Simulation summary

| Crystal | Space group | Theory | Result |
|---|---|---|---|
| Ag$_{2}$SbTeSe$_{4}$ | No. 15 | DFT (r2SCAN) | volume of the unit cell (32 atoms) 776.6 Å³ |
| In$_{3}$AlN$_{3}$Sb | No. 25 | PET-OMAD-S (machine-learned potential) | volume of the unit cell 142.4 Å³; number of atoms in the cell 8; volume per atom 17.81 Å³ |